DFT results

r²SCAN predicts that Y4MgRh5 in P4/mmm has a bandwidth of hyperbolic dispersion of 0.00 eV and an interband ε<sub>2</sub> averaged over 800–2500 nm of 35.
r²SCAN predicts that Ba2In2Sn7 in C2/m has a bandwidth of hyperbolic dispersion of 0.00 eV and an interband ε<sub>2</sub> averaged over 800–2500 nm of 42.
r²SCAN gives YNiCu<sub>2</sub> in Cmcm a bandwidth of hyperbolic dispersion of 0.00 eV and an interband ε<sub>2</sub> averaged over 800–2500 nm of 42.
r²SCAN predicts that K<sub>3</sub>Na<sub>2</sub>AlF<sub>9</sub> in P-3m1 has a bandwidth of hyperbolic dispersion of 0.51 eV and an interband ε<sub>2</sub> averaged over 800–2500 nm of 1.3.
r²SCAN predicts that Sr<sub>2</sub>Pt<sub>4</sub>SnSb<sub>3</sub> in P-4m2 has a bandwidth of hyperbolic dispersion of 0.00 eV and an interband ε<sub>2</sub> averaged over 800–2500 nm of 26.
r²SCAN predicts that Ba<sub>2</sub>AgAu<sub>3</sub>Ge<sub>4</sub> in P-4m2 has a bandwidth of hyperbolic dispersion of 0.00 eV and an interband ε<sub>2</sub> averaged over 800–2500 nm of 29.
r²SCAN gives SrAu<sub>2</sub>SnGe in P4/nmm a bandwidth of hyperbolic dispersion of 0.00 eV and an interband ε<sub>2</sub> averaged over 800–2500 nm of 23.
r²SCAN gives Li2Ni12P7 in P-6 a bandwidth of hyperbolic dispersion of 0.00 eV and an interband ε<sub>2</sub> averaged over 800–2500 nm of 40.